Calculated properties

| formula | symmetry | method | remark | magnetic moment [μB/formula unit] |
|---|---|---|---|---|
| LaCo2NiCu2 | Cccm | WC | another spin order may be lower | 2.62 |
| Rb3(OH)3·2H2O | Cm | r2SCAN+rVV10 | - | 0.00 |